orthorhombic Rh5Cr (Cmmm) | rVV10 | magnetic moment: 0.71 μB per formula unit
orthorhombic TcW8Si (Pmma) | r2SCAN | magnetic moment: 0.00 μB per formula unit
rhombohedral Al3Fe3YLu2 (R-3m) | PBEsol (remark: the magnetic order is undecided) | magnetic moment: 0.00 μB per formula unit
monoclinic PuZnPb2O8 (C2/m) | r2SCAN | magnetic moment: 0.00 μB per formula unit